PBE+U predicts that RbMnAsO₄ (Pnma, #62) has a unit cell volume (Z = 4) of 567.3 Å³. vdW-DF-cx gives pyrite-type osmium diselenide a unit cell volume of 219.4 Å³, a number of formula units Z of 4 and a volume per atom of 18.28 Å³. r2SCAN predicts that MnFe₂As (P4/mmm, #123) has a unit cell volume of 52.00 Å³ and a number of atoms in the cell of 4. r2SCAN gives BiCuIrO₆ (Pc, #7) a unit cell volume of 209.2 Å³ and a number of atoms in the cell of 18. MACE-MPA-0 (machine-learned potential) gives SrMg₂In₆ (Immm, #71) a unit cell volume (18 atoms) of 511.7 Å³ and a volume per atom of 28.43 Å³. r2SCAN predicts that NbRuZn₂ (P4/mmm, #123) has a unit cell volume of 59.02 Å³ and a number of atoms in the cell of 4. OFR2 predicts that BaLaCuO₄ (I4mm, #107) has a unit cell volume (Z = 2) of 192.4 Å³. HSE06 gives LuPO4 (I41/a) a unit cell volume (Z = 4) of 251.6 Å³ and a volume per atom of 10.48 Å³. r²SCAN+rVV10 gives LaAg₃Se₃ (R3̄, #148) a unit cell volume (hexagonal axes, Z = 6) of 1032 Å³. PBEsol predicts that TaMoN₂ (P6̄m2, #187) has a unit cell volume of 81.54 Å³ and a number of atoms in the cell of 8. r²SCAN+rVV10 gives Ho₆FeBi₂ (P6̄2m, #189) a unit cell volume of 243.3 Å³ and a number of atoms in the cell of 9. PBE gives InScN₂ (P4/mmm, #123) a unit cell volume of 49.25 Å³, a number of formula units Z of 1 and a volume per atom of 12.31 Å³.